DFT results

Crystal	Symmetry	Method	Remark	Result
C2H8Cl3CuN (dimethylammonium trichlorocuprate)	P-1	r2SCAN+rVV10	-	volume of the conventional unit cell 684.0 Å³; number of atoms in the cell 60
O12Sb4V	P1	r2SCAN+U	-	unit cell volume 204.0 Å³; number of atoms in the cell 17
CoNiSi4	P4/mmm	DFT (PBEsol)	-	conventional cell volume (6 atoms) 75.83 Å³
tetragonal tin monophosphide	-	DFT (LDA)	-	volume of the conventional unit cell (4 atoms) 84.64 Å³
S2V3	I4/mmm	BEEF-vdW	-	volume of the unit cell 154.8 Å³; number of formula units Z 2; volume per atom 15.48 Å³
Ca2ZrS4	Imma	DFT (r2SCAN)	-	cell volume (28 atoms) 724.4 Å³
BaCu2Sn2	C2/m	r2SCAN+rVV10	-	volume of the unit cell (Z = 2) 238.7 Å³
CuPt2Sc	I4/mmm	vdW-DF3-opt2	-	volume of the unit cell 121.3 Å³; number of atoms in the cell 8; volume per atom 15.16 Å³
AsFrK2	P-3m1	DFT (r2SCAN)	-	cell volume V 338.2 Å³; number of formula units Z 2; volume per atom 42.27 Å³
Au4InSrZn	I-4m2	DFT (r2SCAN)	-	unit cell volume (14 atoms) 283.1 Å³
TiV2Ir	Ama2	DFT (PBEsol)	-	cell volume (16 atoms) 221.1 Å³
Ag6Au2Ti	C2/m	DFT (r2SCAN)	-	cell volume V (18 atoms) 309.3 Å³
pyrochlore O7Sn2Ta2	-	hybrid DFT (HSE06)	-	cell volume (88 atoms) 1199 Å³
AsBrHg3S4	P6_3mc	SCAN	-	cell volume V (Z = 2) 462.2 Å³
CoFe3Mn3	Cm	DFT (PBEsol)	doubtful	volume of the unit cell (Z = 2) 140.6 Å³
NbSi4W	Cmmm	DFT (r2SCAN)	-	cell volume (Z = 2) 167.7 Å³; volume per atom 13.98 Å³